Computed values

formula; symmetry; method; energy above the convex hull [meV per atom]; cohesive energy per atom [eV atom⁻¹]; theoretical density [g/cc]
Gd₃VO₇; C222₁; DFT-r2SCAN; 75; 6.72; 7.27